First-principles data

Formula  Symmetry  Method  Result
orthorhombic NbTa$_2$Si  No. 40  HSE12s  conventional cell volume (Z = 4) 264.5 Å³
orthorhombic MoWSi$_4$  No. 65  GGA-PBEsol  volume of the conventional unit cell (12 atoms) 160.4 Å³